Simulation summary

- Cl6MnNa2 (space group R-3): r²SCAN+U+rVV10 magnetisation 0.17 T